First-principles data

AlLaSn (Cmcm) by DFT-r2SCAN => unit cell volume (12 atoms) 319.3 Å³
Co₈Mn (I4/mmm) by DFT-r2SCAN => unit cell volume 200.7 Å³, number of atoms in the cell 18
Hf2IrGa3 (Cm) by DFT-r2SCAN => unit cell volume 203.5 Å³, number of formula units Z 2
InGaAl2P4 (R3m) by DFT-PBEsol => unit cell volume (hexagonal axes) 516.9 Å³, number of formula units Z 3
Hg₇SSeTe₅ (Cm) by DFT-r2SCAN => unit cell volume 929.2 Å³, number of formula units Z 2
MoN (P3m1) by DFT-r2SCAN => unit cell volume (Z = 12) 240.0 Å³
AgCu₅Ti₄ (Cmmm) by HISS (remark: doubtful) => unit cell volume 293.8 Å³, number of atoms in the cell 20
TiNb2 (I4/mmm) by DFT-PBE => unit cell volume 106.7 Å³, number of atoms in the cell 6, volume per atom 17.79 Å³
FLi (P6̄m2) by DFT-r2SCAN => unit cell volume 16.60 Å³, number of atoms in the cell 2, volume per atom 8.300 Å³
Al₆CaPd (P4/mmm) by WC => unit cell volume 153.4 Å³, number of atoms in the cell 8
RbClO4 (Cmcm) by DFT-r2SCAN => unit cell volume 408.2 Å³, number of atoms in the cell 24
Al₅CoTi₂ (C2/m) by HISS => unit cell volume (16 atoms) 237.5 Å³